Q: What does r²SCAN give for Y₃Ge₇ (Cmmm, no. 65)?
A: The cell volume (Z = 2) is 413.0 Å³.

Task: estimate the PET-OMAD-S (machine-learned potential) result for SrCuBi (P-6m2).
Answer: cell volume (Z = 1) 81.93 Å³

Q: What does r²SCAN give for YC (yttrium monocarbide) (F-43m, no. 216)?
A: The cell volume (8 atoms) is 161.9 Å³ and the volume per atom is 20.23 Å³.

Task: estimate the r2SCAN+rVV10 result for Hf₃ZrO₈ (Pm-3m, no. 221).
Answer: cell volume 128.0 Å³ and number of formula units Z 1

Task: estimate the r²SCAN result for Ba₅In₅Si (P-6m2, no. 187).
Answer: cell volume 389.2 Å³ and number of atoms in the cell 11

Q: What does PBEsol give for FeCo₄Mn (P6/mmm, no. 191) (remark: doubtful)?
A: The cell volume is 63.89 Å³ and the number of formula units Z is 1.

Task: estimate the PBE result for CsPt3 (P63/mmc).
Answer: cell volume 232.0 Å³ and number of atoms in the cell 8

Task: estimate the r2SCAN+rVV10 result for Mn₆GePo₄ (P4/nmm, no. 129).
Answer: cell volume 588.7 Å³ and number of atoms in the cell 22